Compound & Symmetry & Theory & Remark & Result \\
\hline
CaNiSi2 & Cmcm & r²SCAN & - & resistivity times mean free path along worst axis 20.3 ×10⁻¹⁶ Ω m² \\
orthorhombic Ba$_2$Cu$_3$O$_5$ & Immm, orthorhombic & r²SCAN & without LO-TO splitting & top optical phonon 520 cm⁻¹ \\